First-principles data

1. cubic MnCoNiSb (No. 216): DFT (r2SCAN) unscreened intraband plasma energy 4.87 eV, lowest plasmon frequency 19.04 eV, percentage of solar radiation absorbed by an opaque slab 48 %, visible light transmittance of a 10 nm film 24 %, interband ε2 averaged over 800–2500 nm 12